Simulation summary

We ran r2SCAN on Cu3Au-type SnPt3 and found that its real part of the dielectric function at 633 nm is 15 and its imaginary permittivity ε″ at 633 nm is 48.
We ran r2SCAN on Zn5AgCu4 (P4/mmm) and found that its real part of the dielectric function at 633 nm is -15 and its imaginary permittivity ε″ at 633 nm is 1.5.
When Ti2Co6C (Fm-3m) is calculated with r2SCAN, the real part of the dielectric function at 633 nm is 16 and the imaginary permittivity ε″ at 633 nm is 46.
We ran r2SCAN on In5RhYb (P4/mmm) and found that its real part of the dielectric function at 633 nm is -7.3 and its imaginary permittivity ε″ at 633 nm is 27.
When Sc2Cu3Si (P63/mmc) is calculated with r2SCAN, the real part of the dielectric function at 633 nm is 0.86 and the imaginary permittivity ε″ at 633 nm is 22.
We ran r2SCAN on Ni2ThGe2 (I4/mmm) and found that its real part of the dielectric function at 633 nm is 3.3 and its imaginary permittivity ε″ at 633 nm is 16.
When ZnPtRhTi (I-4m2) is calculated with r2SCAN, the real part of the dielectric function at 633 nm is 9.0 and the imaginary permittivity ε″ at 633 nm is 29.
We ran r2SCAN+rVV10 on BaPtBiSb (Cmcm) and found that its real part of the dielectric function at 633 nm is -0.07 and its imaginary permittivity ε″ at 633 nm is 12.
When ordered HgTe0.75S0.25 (R3m) is calculated with r2SCAN+rVV10, the real part of the dielectric function at 633 nm is 12 and the imaginary permittivity ε″ at 633 nm is 9.7.
When InCuNiZr (F-43m) is calculated with r2SCAN, the real part of the dielectric function at 633 nm is 2.2 and the imaginary permittivity ε″ at 633 nm is 13.
We ran r2SCAN on Au6MgLi5 (P2/m) and found that its real part of the dielectric function at 633 nm is -22 and its imaginary permittivity ε″ at 633 nm is 16.
When Zn2PtCa2 (C2/c) is calculated with r2SCAN, the real part of the dielectric function at 633 nm is -11 and the imaginary permittivity ε″ at 633 nm is 11.
We ran r2SCAN on Ir3ZrHf2 (Cmmm) and found that its real part of the dielectric function at 633 nm is -1.8 and its imaginary permittivity ε″ at 633 nm is 16.
We ran r2SCAN on dititanium carbide (P-3m1) and found that its real part of the dielectric function at 633 nm is 3.9 and its imaginary permittivity ε″ at 633 nm is 10.
When BePt4Pa2Si3 (P-4m2) is calculated with r2SCAN, the real part of the dielectric function at 633 nm is -0.11 and the imaginary permittivity ε″ at 633 nm is 26.
When Ru3NiAs4 (Pm) is calculated with r2SCAN, the real part of the dielectric function at 633 nm is 9.6 and the imaginary permittivity ε″ at 633 nm is 20.
When ZnAu2Sb (C2/m) is calculated with r2SCAN, the real part of the dielectric function at 633 nm is -23 and the imaginary permittivity ε″ at 633 nm is 19.
We ran r2SCAN+rVV10 on Ac2RhCl (R-3m) and found that its real part of the dielectric function at 633 nm is 3.1 and its imaginary permittivity ε″ at 633 nm is 7.6.
We ran r2SCAN on Al2Co3Mo (P4/mmm) and found that its real part of the dielectric function at 633 nm is 2.4 and its imaginary permittivity ε″ at 633 nm is 21.
When AlCr8Ti3 (R3m) is calculated with r2SCAN, the real part of the dielectric function at 633 nm is -4.2 and the imaginary permittivity ε″ at 633 nm is 42.
We ran r2SCAN on Zn3AuCo2 (Cmmm) and found that its real part of the dielectric function at 633 nm is 1.2 and its imaginary permittivity ε″ at 633 nm is 19.
When Sn2Pd7Ba3 (R-3m) is calculated with r2SCAN, the real part of the dielectric function at 633 nm is 0.21 and the imaginary permittivity ε″ at 633 nm is 17.
We ran r2SCAN on Zn2PdRh (Fm-3m) and found that its real part of the dielectric function at 633 nm is -0.62 and its imaginary permittivity ε″ at 633 nm is 18.
When TbCoSi2 (Cmcm) is calculated with r2SCAN, the real part of the dielectric function at 633 nm is 1.7 and the imaginary permittivity ε″ at 633 nm is 11.
When AlGaBa3Si2 (Imm2) is calculated with r2SCAN, the real part of the dielectric function at 633 nm is 7.0 and the imaginary permittivity ε″ at 633 nm is 13.
We ran r2SCAN on Zn2Pt6La3 (Im-3m) and found that its real part of the dielectric function at 633 nm is -4.5 and its imaginary permittivity ε″ at 633 nm is 19.
We ran r2SCAN on Bi2IrHf6 (P-62m) and found that its real part of the dielectric function at 633 nm is 2.3 and its imaginary permittivity ε″ at 633 nm is 25.
We ran r2SCAN on La3CoAl (C2/m) and found that its real part of the dielectric function at 633 nm is -1.5 and its imaginary permittivity ε″ at 633 nm is 23.
When Fe2NbZr (Fm-3m) is calculated with r2SCAN, the real part of the dielectric function at 633 nm is 2.4 and the imaginary permittivity ε″ at 633 nm is 29.
When CaPd2Ag10 (Fmmm) is calculated with r2SCAN, the real part of the dielectric function at 633 nm is -12 and the imaginary permittivity ε″ at 633 nm is 7.8.
We ran r2SCAN on HfPdSn (P63mc) and found that its real part of the dielectric function at 633 nm is 13 and its imaginary permittivity ε″ at 633 nm is 23.
When Ni8BP2 (C2/m) is calculated with r2SCAN, the real part of the dielectric function at 633 nm is -1.1 and the imaginary permittivity ε″ at 633 nm is 18.